Q: What does MS-PBEl give for B2 Ca1 Se4 in Cccm?
A: The unit cell volume is 613.0 Å³ and the number of formula units Z is 4.

Q: What does MACE-MPA-0 (machine-learned potential) give for La4 Mg1 O1 S6 in P63mc?
A: The unit cell volume is 536.8 Å³, the number of formula units Z is 2 and the volume per atom is 22.37 Å³.

Q: What does r2SCAN give for B2 PdAl in Pm-3m?
A: The unit cell volume (Z = 1) is 28.42 Å³.

Task: estimate the r2SCAN result for Co1 Si3 Ta8 in P4/mcc.
Answer: unit cell volume (24 atoms) 381.4 Å³